| crystal | symmetry | theory | phonon contribution to the entropy (T = 50 K) [J/(mol K)] | phonon contribution to the entropy (T = 100 K) [J/(mol K)] | phonon contribution to the entropy (T = 200 K) [J/(mol K)] | phonon contribution to the entropy (T = 298 K) [J/(mol K)] | phonon contribution to the entropy (T = 600 K) [J/(mol K)] | phonon contribution to the entropy (T = 1000 K) [J/(mol K)] |
|---|---|---|---|---|---|---|---|---|
| ZnInGaTe4 | #82 | r²SCAN+rVV10 | 56.0 | 130.2 | 234.5 | 300.3 | 420.7 | 508.9 |
| Ba2TmInSe5 | #36 | r²SCAN+rVV10 | 60.3 | 159.3 | 294.3 | 379.8 | 533.7 | 648.0 |
| MgNiF4 | I41md | r²SCAN+U | 4.8 | 24.6 | 76.2 | 120.6 | 214.8 | 288.6 |
| double perovskite Ca2InTaO6 | - | r²SCAN | 11 | 49 | 135 | 207 | 360 | 482 |
| K4BaV2S8 | #72 | r²SCAN+rVV10 | 75 | 204 | 396 | 526 | 774 | 961 |
| Mn2Fe(PO4)3 | C2/c | r²SCAN+U | 20 | 74 | 193 | 297 | 540 | 749 |
| epsilon-tricobalt nitride (Co3N) | - | r²SCAN | 4.4 | 23.2 | 63.2 | 94.0 | 157.2 | 206.4 |
| Li10Zn4O9 | #137 | r²SCAN | 14 | 64 | 214 | 361 | 699 | 978 |
| ordered W0.5Mo0.5 | #65 | r²SCAN | 1.6 | 8.3 | 21.2 | 30.2 | 47.0 | 59.6 |
| chromium jarosite (KCr3(SO4)2(OH)6) | - | r²SCAN+U | 18 | 78 | 218 | 351 | 666 | 944 |
| Ba3Hf2MoO9 | #12 | r²SCAN+U | 30 | 106 | 253 | 368 | 603 | 788 |
| LiSrC3O3N3 | C2/c | r²SCAN | 11 | 42 | 103 | 156 | 284 | 403 |